Simulation summary

Task: estimate the HSE06 result for a random alloy of Sc0.5In0.5NbO4 (P2/c).
Answer: conduction band edge near k = (0.04, 0.5, −0.13) relative to the VBM 5.05 eV, conduction band edge near k = (0.16, 0, 0.49) relative to the VBM 5.09 eV, conduction band edge near k = (0.07, 0, −0.35) relative to the VBM 5.11 eV, conduction band edge near k = (0.23, 0, −0.4) relative to the VBM 5.17 eV, band gap to the lowest conduction state at the zone centre (Γ) 5.22 eV and conduction band edge near k = (0, 0.5, 0.33) relative to the VBM 5.22 eV